Computed values

Formula	Symmetry	Case	Theory	Remark	Result
NaLiCuPS4	I-4, tetragonal	-	hybrid DFT (HSE06)	-	formation energy -0.8 eV atom⁻¹
K2Cu(CO3)2(100)	Fdd2, orthorhombic	terminated by O over KCO, O and Cu, from the bulk band edges	DFT (r2SCAN)	-	surface ionization potential 5.4 eV
RbSb2	C2/m, monoclinic	H_i	r²SCAN+rVV10 with HSE06 band edges	-	zero-phonon transition energy for electron capture by the q = 0 defect 0.59 eV; reorganisation energy λ for electron capture by a centre of charge 0 0.49 eV
La5Ni2Au5	C2/m	-	DFT (r2SCAN)	-	electric field gradient (EFG) Vzz at nickel nuclei 5.97 ×10²¹ V/m²; EFG asymmetry (Ni) 0.89; magnitude of the Ni quadrupole coupling constant 23.4 MHz; frequency of the uppermost Ni NQR line 13.2 MHz
Na2HgIn2Br6	C2/m, monoclinic	-	r²SCAN+rVV10	-	In–Br nearest-neighbor distance 2.59 Å; Na–Br nearest-neighbor distance 2.89 Å; Hg–In nearest-neighbor distance 3.64 Å
CoFe3Sc3SnO12	P63mc, hexagonal	-	r²SCAN+U	-	bulk modulus 172 GPa
Sc5CAs2	Pbam, orthorhombic	-	DFT (r2SCAN)	-	Fermi-level density of states 0.57 per eV per atom
Ba2FeSbO6	Fm-3m, cubic	-	r²SCAN+U	-	mean Bader effective charge QB of Ba 1.58 e; mean Bader effective charge QB of Fe 1.96 e; mean Bader effective charge QB of Sb 3.00 e; mean Bader effective charge QB of O -1.35 e
CuC2S2O6F6(001)	P-1, triclinic	terminated by 2 F over F, from the bulk band edges	r²SCAN+rVV10	-	surface ionization potential 6.9 eV
SiS2	P21/c, monoclinic	-	r²SCAN+rVV10 and r²SCAN	-	Fröhlich coupling constant α for electrons 0.615; electron polaron stabilization energy 37 meV; electron polaron effective mass 0.64 m₀; Fröhlich electron-phonon coupling parameter for holes 1.15; hole-polaron binding energy Eb 70 meV; polaronic hole mass 2.5 m₀
Na2PdS2	Cmc21, orthorhombic	-	DFT (r2SCAN)	signs depend on the cell's orientation	linear electrooptic coefficient r51 (electronic only) -2.75 pm/V; linear electrooptic coefficient r33 (electronic only) -0.94 pm/V; linear electrooptic coefficient r13 (electronic only) -1.57 pm/V; linear electrooptic coefficient r23 (electronic only) 0.33 pm/V; linear electrooptic coefficient r42 (electronic only) 0.28 pm/V
Tl4Ni7(PO4)6	Cm	-	a test of r²SCAN+U's magnetic order (no splitting calculated)	not an altermagnet	average altermagnetic spin splitting (HSE06) 0.000 eV
VN2F4	P2/m, monoclinic	-	r²SCAN+U+rVV10	-	μ_0M_s 0.11 T
HfZrO4 (001) [P-1] [baddeleyite (001)]/ScAlN2 (010) [Pmc21] [wurtzite (10-10)] heterojunction	-	-	r²SCAN+rVV10 with HSE06 band edges	-	valence band step from ScAlN2 to HfZrO4 -2.02 eV; conduction band step from ScAlN2 to HfZrO4 -0.86 eV
Y4CoAl	C2/c, monoclinic	-	DFT (r2SCAN)	-	magnitude of the Al quadrupole coupling constant 6.99 MHz; frequency of the uppermost Al NQR line 1.97 MHz
Sc4Rh2PdZn	R-3m, rhombohedral	Ta_Sc (next to 1 Pd, 4 Rh and 3 Zn), 1 out of 16	DFT-PBEsol	-	near-Fermi-level density of states (DOS, window half-width ≈ 0.4 eV) 0.651 states/eV per atom